First-principles data

Mg5Ir2 (space group P63/mmc) by r2SCAN → real part ε1 of the complex permittivity for 633 nm light -4.7, imaginary permittivity ε″ at 633 nm 16